Computed values

NdO6Pr2Rb3 (C2/m) / r2SCAN meta-GGA / distance to the next valence band 0.00 eV
C12H4N2S2 (P-1) / r2SCAN+rVV10 / distance to the next valence band 0.03 eV
C2H10N12O (P-1) / r2SCAN+rVV10 / distance to the next valence band 0.00 eV
Au2CsRbTe4Zr (P2) / r2SCAN+rVV10 / distance to the next valence band 0.40 eV
CsP3Zn4 (P4/mmm) / r2SCAN meta-GGA / distance to the next valence band 0.00 eV
holmium phosphate (I41/amd) / r2SCAN meta-GGA / distance to the next valence band 0.06 eV
S6Sc2TeTl2 (C2/m) / r2SCAN+rVV10 / distance to the next valence band 0.21 eV
antimony trifluoride (Ama2) / r2SCAN+rVV10 / distance to the next valence band 0.26 eV